First-principles data

When RuCoNi2Al4 (R-3m) is calculated with GGA-PBE, the unit-cell volume (hexagonal axes) is 297.9 Å³, the number of atoms in the cell is 24 and the volume per atom is 12.41 Å³.
When YNi$_4$Cu (F$\bar{4}$3m, no. 216) is calculated with LDA, the unit-cell volume is 300.3 Å³ and the number of atoms in the cell is 24.